## C₂N₃Nb₅ (space group R3̄m)
PET-MAD-S 1.6 (machine-learned potential) results
cell volume (hexagonal axes): 335.2 Å³
number of formula units Z: 3
volume per atom: 11.17 Å³

## CrB-type BNb
SCAN+rVV10 results
unit cell volume (8 atoms): 90.64 Å³
volume per atom: 11.33 Å³

## Cs2BeO2 (space group I4/mmm)
r2SCAN results
unit cell volume: 244.4 Å³
number of formula units Z: 2

## Ni₂P₄Sr (space group I4/mmm)
r2SCAN results
unit cell volume (Z = 2): 236.5 Å³

## hexagonal O₃W (space group P6/mmm)
PBEsol results
unit-cell volume: 177.8 Å³
number of formula units Z: 3

## CNb₄Te₅ (space group C2/m)
r2SCAN results
unit cell volume (Z = 2): 462.0 Å³

## BiS₃Sc (space group Pnma)
r2SCAN+rVV10 results
unit cell volume: 464.0 Å³
number of formula units Z: 4
volume per atom: 23.20 Å³

## GdInPd₂ (space group Immm)
PBEsol results
unit cell volume: 152.4 Å³
number of atoms in the cell: 8

## Ca₃Ga₂InZn₉ (space group Fmm2)
PBEsol results
unit-cell volume: 1140 Å³
number of formula units Z: 4

## B₁₂I₁₂Na₂ (space group P1̄)
r2SCAN+rVV10 results
conventional cell volume (52 atoms): 1423 Å³
volume per atom: 27.37 Å³

## Ge₅Na₂Pd₃ (space group Ibam)
r2SCAN results
volume of the unit cell: 741.2 Å³
number of formula units Z: 4

## orthorhombic BCr
rVV10 results
volume of the conventional unit cell: 67.36 Å³
number of atoms in the cell: 8

## CuPt-ordered AlInP₂
GFN1-xTB (tight binding) results
conventional cell volume (hexagonal axes, 12 atoms): 285.5 Å³

## AsO₆Sb₃ (space group P1̄)
r2SCAN+rVV10 results
unit-cell volume: 333.0 Å³
number of atoms in the cell: 20

## CdIrSrZn (space group Cm)
r2SCAN results
conventional cell volume: 194.8 Å³
number of atoms in the cell: 8
volume per atom: 24.35 Å³

## Ge₃Pb₄Si (space group P3m1)
HSE06 results
conventional cell volume: 249.1 Å³
number of atoms in the cell: 8
volume per atom: 31.14 Å³

## Ge₂SSe₃ (space group Pm)
rVV10 results
cell volume V: 137.5 Å³
number of formula units Z: 1

## CdMg (space group P4/mmm)
MACE-MPA-0 (machine-learned potential) results
unit cell volume: 43.37 Å³
number of formula units Z: 1

## N₂TiZr (space group R3̄m)
PET-OMat-S (machine-learned potential) results
unit cell volume (hexagonal axes): 130.8 Å³
number of formula units Z: 3

## Nb₂O₇Sr₂ (space group C2/m)
r2SCAN results
cell volume: 392.5 Å³
number of atoms in the cell: 22
volume per atom: 17.84 Å³

## Ga₂PSb (space group R3m)
SevenNet-0 (machine-learned potential) results
volume of the unit cell (hexagonal axes): 598.3 Å³
number of formula units Z: 6

## Ba4Hf3S10 (space group I4/mmm)
PET-MAD-S 1.6 (machine-learned potential) results
volume of the conventional unit cell (34 atoms): 882.7 Å³

## Pb₃Y (space group Pm3̄m)
r2SCAN+rVV10 results
unit cell volume: 113.3 Å³
number of formula units Z: 1
volume per atom: 28.33 Å³

## AuCd₆GaMg₂₄S₃₂ (space group P4̄3m)
r2SCANh results
volume of the unit cell (64 atoms): 1473 Å³